formula; symmetry; method; result
Ta4Cu; Fmmm; r2SCAN meta-GGA; "unit cell volume 336.3 Å³; number of atoms in the cell 20; volume per atom 16.82 Å³"
Zr2TiSiO8; I-4; GGA-PBE; "unit cell volume 252.3 Å³; number of atoms in the cell 24"
alpha-GeTe; R3m; rev-vdW-DF2; "unit cell volume (hexagonal axes) 165.5 Å³; number of formula units Z 3"
MoWS2Te2; P-6m2; PBE+D3(BJ); "unit cell volume 123.0 Å³; number of atoms in the cell 6"
MgHgSn2As3P; P1; DFT-LDA; "unit cell volume 210.1 Å³; number of atoms in the cell 8"
scheelite LiLuF4; -; r²SCAN0; unit cell volume (Z = 4) 271.4 Å³
CaCu5-type YbCu5; -; r2SCAN meta-GGA; "unit cell volume 86.82 Å³; number of formula units Z 1"
SnGe3SeSTe2; Pm; GGA-PBE; "unit cell volume 215.6 Å³; number of formula units Z 1; volume per atom 26.95 Å³"
Ti2CoPd2Si4; P-3m1; HSE06 hybrid DFT; "unit cell volume 137.5 Å³; number of atoms in the cell 9"
Ge; I4/mmm; AM05; "unit cell volume 36.37 Å³; number of atoms in the cell 2; volume per atom 18.19 Å³"
PbCd3S4; Pm; GGA-PBEsol; "unit cell volume 212.5 Å³; number of formula units Z 1"
Ag2SnSSe2; Cmc2_1; r2SCAN meta-GGA; unit cell volume (24 atoms) 638.3 Å³
TiOCl; Pmmn; DFT-LDA; unit cell volume (6 atoms) 90.42 Å³
Pb2Zn2SSe3; R3m; PET-OMAD-S (machine-learned potential); "unit cell volume (hexagonal axes) 663.5 Å³; number of formula units Z 3; volume per atom 27.64 Å³"
TiGaSi; Cmcm; HISS; "unit cell volume 175.3 Å³; number of formula units Z 4; volume per atom 14.61 Å³"
BiTe; F-43m; PBE+D3; unit cell volume (8 atoms) 371.1 Å³
Hf2Ti2As; P-3m1; GGA-PBEsol; "unit cell volume (Z = 1) 95.83 Å³; volume per atom 19.17 Å³"
Be2Si2P3Bi; C2; sX-LDA; "unit cell volume 293.1 Å³; number of formula units Z 2"
Mg2SbBr; R3m; DFT-LDA; unit cell volume (hexagonal axes, 12 atoms) 368.3 Å³
full-Heusler LiPd2Ge; -; PBE+rVV10L; "unit cell volume 221.7 Å³; number of atoms in the cell 16"
SrCa5Ge2O2; I4/mmm; HSE06 hybrid DFT; "unit cell volume (20 atoms) 435.5 Å³; volume per atom 21.77 Å³"
Hf3InN; Cmcm; r2SCAN meta-GGA; unit cell volume (20 atoms) 353.8 Å³
K2Bi2SnSe6; P-31m; r²SCAN+rVV10; unit cell volume (11 atoms) 338.1 Å³
Fe2Zn5; R-3m; r2SCAN meta-GGA; "unit cell volume (hexagonal axes) 287.9 Å³; number of atoms in the cell 21; volume per atom 13.71 Å³"
PdAl3; P21/m; GGA-PBEsol; unit cell volume (Z = 2) 123.3 Å³
Li4FeSbO6; C2; r²SCAN+U; "unit cell volume 223.4 Å³; number of formula units Z 2"
MnPdNi6; P4/mmm; r2SCAN meta-GGA; unit cell volume (8 atoms) 92.15 Å³
Ni6AgBi; P4/mmm; GGA-PBEsol; "unit cell volume 101.1 Å³; number of atoms in the cell 8; volume per atom 12.64 Å³"
WSnS3Se; P3m1; r²SCAN+D3(BJ)-ATM; unit cell volume (6 atoms) 125.8 Å³
Ge7C; Amm2; PW91; unit cell volume (16 atoms) 336.3 Å³
ZrOF2; C2/m; GGA-PBE; "unit cell volume 213.3 Å³; number of atoms in the cell 16"
CsO3Cl; Pnma; GGA-PBEsol; "unit cell volume 441.1 Å³; number of atoms in the cell 20; volume per atom 22.05 Å³"